{"compound": "Ni2 Sc2 Sn1", "space_group": "P4/mbm, tetragonal", "system": "(2 0 1) surface, Ni termination above Sc", "method": "r2SCAN meta-GGA", "displacement of surface nickel atoms away from the middle of the slab [angstrom]": -0.27}
{"compound": "antipovite (Cu₅O₂(PO₄)₂)", "system": "(0 0 1) surface, 2 O termination above Cu", "method": "r2SCAN meta-GGA", "displacement of surface oxygen atoms away from the middle of the slab [angstrom]": 0.06}
{"compound": "Ag1 La5 Zn4", "space_group": "P4/mmm, tetragonal", "system": "(0 0 1) surface, a half-occupied layer of Ag termination above La", "method": "r2SCAN meta-GGA", "displacement of surface silver atoms away from the middle of the slab [angstrom]": -0.04}
{"compound": "K₂CdCr₂O₈·2H₂O", "space_group": "P1̄, triclinic", "system": "(0 0 1) surface, H termination above 2 O", "method": "r2SCAN meta-GGA", "displacement of surface hydrogen atoms away from the middle of the slab [angstrom]": -0.26}
{"compound": "C4 Nb5 Ti1", "space_group": "C2/m, monoclinic", "system": "(1 0 0) surface, Nb₂C termination above TiNbC₂", "method": "r2SCAN meta-GGA", "displacement of surface niobium atoms away from the middle of the slab [angstrom]": -0.10, "displacement of surface carbon atoms away from the middle of the slab [angstrom]": 0.07}
{"compound": "C15 MgCu₂", "system": "(1 1 0) surface, a half-occupied layer of Cu termination above MgCu", "method": "r2SCAN meta-GGA", "displacement of surface copper atoms away from the middle of the slab [angstrom]": -0.19}
{"compound": "La1 Pt2 Si2", "space_group": "P4/nmm, tetragonal", "system": "(1 0 0) surface, La1 Pt2 Si2 termination above La1 Pt2 Si2", "method": "r2SCAN meta-GGA", "displacement of surface lanthanum atoms away from the middle of the slab [angstrom]": -0.03}
{"compound": "cubic double perovskite Sr₂CrNbO₆", "system": "(1 1 0) surface, a half-occupied layer of O termination above Sr₂CrNbO₂", "method": "r²SCAN+U", "displacement of surface oxygen atoms away from the middle of the slab [angstrom]": -0.33}